r2SCAN run on Fe2Y2Si2C(100) (space group C2/m), top layer a half-occupied layer of C, then Y finished: surface energy per unit area = 2.1 J/m2
HSEsol run on TiNbTa2N4 (space group Pmm2), in the unit cell of Ta2NbVN4 finished: electronic DOS in a window of about ±0.2 eV centered on the Fermi energy = 0.346 states/eV per atom
r2SCAN run on CoCa4 (space group Pm-3m) (remark: without LO-TO splitting) finished: highest Γ-point phonon frequency = 200 cm^-1
r2SCAN run on LaBS3 (space group C2/m) finished: average volume of lanthanum atoms by Bader partitioning = 21.1 Å3, average volume of boron atoms by Bader partitioning = 3.6 Å3, average volume of sulfur atoms by Bader partitioning = 24.5 Å3